First-principles data

| Compound | Symmetry | Theory | Result |
|---|---|---|---|
| monoclinic Sc8Ni6InSn | P2/m | DFT-HSE06 | unit cell volume 277.7 Å³; number of atoms in the cell 16 |
| orthorhombic ordered W0.5Mo0.5Se2 | Pmma | rev-vdW-DF2 | volume of the conventional unit cell (12 atoms) 246.8 Å³ |